compound & symmetry & method & result \\
\hline
rutile WO2 & P42/mnm & PW91 & conventional cell volume (Z = 2) 67.79 Å³ \\
scandium(III) sulfide & R-3m, No. 166 & r²SCAN+D4 & conventional cell volume (hexagonal axes) 321.0 Å³; number of atoms in the cell 15 \\
lanthanum yttrium oxide & P3m1, No. 156 & WC & conventional cell volume 73.52 Å³; number of formula units Z 1; volume per atom 14.70 Å³ \\
Hf₃Zr₂S₆Te₄ & Cm, No. 8 & r²SCAN+D3(BJ) & conventional cell volume 788.7 Å³; number of formula units Z 2 \\